DFT results

Measurements on AgF (Fm-3m) find a cohesive energy of 136 kcal/mol (six-coordinate structure). Measurements on AgF (rock salt (B1), Fm-3m) find a density of 7.076 g/cm³. According to r²SCAN, AgF (P63/mmc) has an energy above hull of 98 meV/atom, a cohesive energy of 2.94 eV/atom and a density of 5.90 g/cm³. According to r2SCAN+rVV10, CsRb4P4 (C2/m) has an energy above hull of 0.0 meV/atom, a cohesive energy of 2.57 eV/atom and a density of 3.55 g/cm³. According to r²SCAN, PbBi2F8 (C2/m) has an energy above hull of 33 meV/atom, a cohesive energy of 3.89 eV/atom, a density of 8.06 g/cm³ and a formation energy with spin-orbit coupling of -2.428 eV/atom. According to r2SCAN+rVV10, RbPu2Br7 (Cmmm) has an energy above hull of 73 meV/atom, a cohesive energy of 3.76 eV/atom, a density of 4.98 g/cm³ and a formation energy with spin-orbit coupling of -1.875 eV/atom. At the r2SCAN+rVV10 level, C3H6N4O5 (P21/c) shows an energy above hull of 612 meV/atom, a cohesive energy of 4.13 eV/atom and a density of 1.88 g/cm³. At the r2SCAN+rVV10 level, RbGdCdSe3 (Cmcm) shows an energy above hull of 17 meV/atom, a cohesive energy of 3.99 eV/atom and a density of 5.50 g/cm³. At the r2SCAN+rVV10 level, CaB12Cl12 (C2/c) shows an energy above hull of 0.0 meV/atom, a cohesive energy of 4.79 eV/atom and a density of 2.00 g/cm³. According to r2SCAN+U, NaMoF4 (P21/c) has an energy above hull of 0.0 meV/atom and a density of 3.85 g/cm³. At the r2SCAN+rVV10 level, Sr2SnSbAs (P21/m) shows an energy above hull of 70 meV/atom, a cohesive energy of 3.59 eV/atom, a density of 4.79 g/cm³ and a formation energy with spin-orbit coupling of -0.947 eV/atom. At the r2SCAN+rVV10 level, Cs2LiGeBr5 (Cmc21) shows an energy above hull of 46 meV/atom, a cohesive energy of 3.11 eV/atom and a density of 3.98 g/cm³. At the r²SCAN level, Sr3DyRhO6 (R-3c) (remark: 4f levels left out) shows an energy above hull of 0.0 meV/atom and a density of 6.64 g/cm³. At the r²SCAN level, ScOF (Pnma) shows an energy above hull of 38 meV/atom, a cohesive energy of 6.62 eV/atom and a density of 3.98 g/cm³. At the r2SCAN+rVV10 level, Rb3UPu2S6 (C2/m) shows an energy above hull of 0.0 meV/atom, a cohesive energy of 4.76 eV/atom and a density of 5.72 g/cm³. When Na4GeSe4(H2O)14 (monoclinic) is measured, the density is 2.173 g/cm³ (calculated from X-ray cell). According to r2SCAN+rVV10, Na4GeSe4·14H2O (C2) has an energy above hull of 0.0 meV/atom, a cohesive energy of 3.52 eV/atom and a density of 2.29 g/cm³. According to r²SCAN, half-Heusler HoNiSb (remark: 4f levels left out) has an energy above hull of 0.0 meV/atom, a density of 9.23 g/cm³ and a formation energy with spin-orbit coupling of -1.015 eV/atom. According to r²SCAN, RbCeF5 (C2/c) has an energy above hull of 0.0 meV/atom, a cohesive energy of 5.09 eV/atom and a density of 4.58 g/cm³. According to r2SCAN+rVV10, C12H8BrFO (Cc) has an energy above hull of 252 meV/atom, a cohesive energy of 5.19 eV/atom and a density of 1.80 g/cm³. According to r2SCAN+U, K2RaMnV2O8 (P-3m1) has an energy above hull of 0.0 meV/atom, a density of 4.60 g/cm³ and a formation energy with spin-orbit coupling of -2.591 eV/atom. According to r2SCAN+rVV10, Cu2HfBr6 (R-3) has an energy above hull of 33 meV/atom, a cohesive energy of 3.65 eV/atom, a density of 5.51 g/cm³ and a formation energy with spin-orbit coupling of -0.992 eV/atom. At the r2SCAN+rVV10 level, C8H13Cl2N5O4Zn (P-1) shows an energy above hull of 167 meV/atom, a cohesive energy of 4.49 eV/atom and a density of 1.92 g/cm³. Experiment gives LaAs2 (high-temperature LaAs2 type (above 750 C), C2/c) a density of 6.389 g/cm³ (B2/b setting, gamma = 135.16 deg, X-ray diffraction). According to r2SCAN+rVV10, LaAs2 (P21/c) has an energy above hull of 0.0 meV/atom, a cohesive energy of 4.70 eV/atom and a density of 6.37 g/cm³. According to r2SCAN+U, NiFeCrO4 (P21) has an energy above hull of 96 meV/atom and a density of 5.20 g/cm³. According to r2SCAN+rVV10, Ba2Cu2PuSe5 (C2/m) has an energy above hull of 0.0 meV/atom, a cohesive energy of 4.57 eV/atom and a density of 6.74 g/cm³. According to r²SCAN, Cs2AmF8 (I4/mmm) has an energy above hull of 29 meV/atom, a cohesive energy of 3.80 eV/atom, a density of 3.97 g/cm³ and a formation energy with spin-orbit coupling of -2.906 eV/atom.